First-principles data

compound, symmetry, case, functional, result
ZnTiO3 (10-14) with a K2Se3 (100) overlayer, -, -, r2SCAN+rVV10, work of separation 0.685 J/m²; shortest distance across 2.44 Å; interface dipole -0.457 eV
LaYIr2As2, Imm2, "(1,1) superlattice", MS0, formation energy -1.02 eV per atom